DFT results

Within r²SCAN, Al3Pd3Y2Ca in #38 is found to have a ρλ figure of merit along the worst transport axis of 25.2 ×10⁻¹⁶ Ω m².
NiY7S5 in #63 was studied in r²SCAN, where its ρλ figure of merit along the worst transport axis equals 41.1 ×10⁻¹⁶ Ω m².
Within r²SCAN, BaLaPd2Zn2 in P-3m1 is found to have a ρλ figure of merit along the worst transport axis of 27.3 ×10⁻¹⁶ Ω m².
RuLaSb2 in #129 was studied in r2SCAN+rVV10, where its ρλ figure of merit along the worst transport axis equals 44.3 ×10⁻¹⁶ Ω m².
Within r2SCAN+rVV10, Au2SiTe3 in #44 is found to have a ρλ figure of merit along the worst transport axis of 127 ×10⁻¹⁶ Ω m².
Ca4In5Ga2 in P2/m was studied in r²SCAN, where its ρλ figure of merit along the worst transport axis equals 25.3 ×10⁻¹⁶ Ω m².
Cu3RhSr2Ge4 in #115 was studied in r²SCAN, where its ρλ figure of merit along the worst transport axis equals 63.6 ×10⁻¹⁶ Ω m².
Ga6Cr2Hf3 in #59 was studied in r²SCAN, where its ρλ figure of merit along the worst transport axis equals 37.3 ×10⁻¹⁶ Ω m².
Pd4TiZr2As4 in #6 was studied in r²SCAN, where its ρλ figure of merit along the worst transport axis equals 177 ×10⁻¹⁶ Ω m².
Within r2SCAN+rVV10, InSr2As2 in #36 is found to have a ρλ figure of merit along the worst transport axis of 191 ×10⁻¹⁶ Ω m².
Within r²SCAN, GaPdIrMg in #47 is found to have a ρλ figure of merit along the worst transport axis of 19.5 ×10⁻¹⁶ Ω m².
Sn2Zn3CuPt in #194 was studied in r²SCAN, where its ρλ figure of merit along the worst transport axis equals 25.7 ×10⁻¹⁶ Ω m².